Simulation summary

## Al5Ga3P4As4 (R3m), neutral phosphorus vacancy defect (site 3 of 4), periodic cell with 48 atoms
mTASK results
remark: doubtful
M_tot per cell: 1 μB